Simulation summary

[PBEsol+DMFT at 600 K with a fixed double counting] BaNiN (Pnma), double counting: fixed, bands: pbesol, kelvin: 600: magnetic ions' share of the states at the poorer edge of the gap by DMFT, taken as 0 if there is no gap or a wide band sets it = 0.00 %
[PBEsol+DMFT at 600 K with a fixed double counting] Y5RuRh4H30 (C2/m), double counting: fixed, bands: pbesol, kelvin: 600: magnetic ions' share of the states at the poorer edge of the gap by DMFT, taken as 0 if there is no gap or a wide band sets it = 0.00 %
[r2SCAN+DMFT at 600 K with a fixed double counting] Fe3Rh4In (Im-3m), double counting: fixed, bands: r2scan, kelvin: 600: magnetic ions' share of the states at the poorer edge of the gap by DMFT, taken as 0 if there is no gap or a wide band sets it = 0.00 %, mean lasting moment of the Fe atoms by DMFT = 2.91 μB
[r2SCAN+DMFT at 600 K with J = 1.1 eV] CoFe3N4 (P-43m), j: 1.1, double counting: following, bands: r2scan, kelvin: 600: magnetic ions' share of the states at the poorer edge of the gap by DMFT, taken as 0 if there is no gap or a wide band sets it = 0.00 %
[PBEsol+DMFT at 600 K with a fixed double counting] Ca2TiVN4 (P4mm): magnetic ions' share of the states at the poorer edge of the gap by DMFT, taken as 0 if there is no gap or a wide band sets it = 0.00 %
[r2SCAN+DMFT at 600 K with a fixed double counting] ThFeC (P42/mmc), double counting: fixed, bands: r2scan, kelvin: 600: magnetic ions' share of the states at the poorer edge of the gap by DMFT, taken as 0 if there is no gap or a wide band sets it = 0.00 %
[r2SCAN+DMFT at 600 K with a fixed double counting] Cu2MnSiTe4 (I-42m): magnetic ions' share of the states at the poorer edge of the gap by DMFT, taken as 0 if there is no gap or a wide band sets it = 7 %, mean lasting moment of the Mn atoms by DMFT = 4.49 μB
[PBEsol+DMFT at 600 K with a fixed double counting] YPd3S4 (Pm-3n): magnetic ions' share of the states at the poorer edge of the gap by DMFT, taken as 0 if there is no gap or a wide band sets it = 0.00 %
[r2SCAN+DMFT at 600 K with a fixed double counting] Zr4CoPd4Pb4 (P-42m), double counting: fixed, bands: r2scan, kelvin: 600: magnetic ions' share of the states at the poorer edge of the gap by DMFT, taken as 0 if there is no gap or a wide band sets it = 0.00 %
[r2SCAN+DMFT at 600 K with a fixed double counting] LiVTe2 (C2/m), double counting: fixed, bands: r2scan, kelvin: 600: magnetic ions' share of the states at the poorer edge of the gap by DMFT, taken as 0 if there is no gap or a wide band sets it = 0.00 %
[r2SCAN+DMFT at 600 K with a fixed double counting] Co3Ga4 (R-3m): magnetic ions' share of the states at the poorer edge of the gap by DMFT, taken as 0 if there is no gap or a wide band sets it = 0.00 %
[PBEsol+DMFT at 600 K with a fixed double counting] NbMnSi (Pnma), double counting: fixed, bands: pbesol, kelvin: 600: magnetic ions' share of the states at the poorer edge of the gap by DMFT, taken as 0 if there is no gap or a wide band sets it = 0.00 %
[r2SCAN+DMFT at 600 K with a fixed double counting] Co2TaAl (Fm-3m): magnetic ions' share of the states at the poorer edge of the gap by DMFT, taken as 0 if there is no gap or a wide band sets it = 0.00 %